NiCr2O7 (space group P-1), temperature: 300 by r2SCAN+U => share of the heat-carrying phonons' scattering that is by four-phonon collisions at 300 K by the Boltzmann equation in r2SCAN+U 38.3 %, free path beyond which half of the heat is carried at 300 K by the Boltzmann equation in r2SCAN+U 10.5 nm
Ni2O3 (space group C2/m), temperature: 300 by r2SCAN+U => share of the heat-carrying phonons' scattering that is by four-phonon collisions at 300 K by the Boltzmann equation in r2SCAN+U 3.1 %, free path beyond which half of the heat is carried at 300 K by the Boltzmann equation in r2SCAN+U 49.7 nm
BiCoTeO6 (space group P-31c) by r2SCAN+U => share of the heat-carrying phonons' scattering that is by four-phonon collisions at 300 K by the Boltzmann equation in r2SCAN+U 6.9 %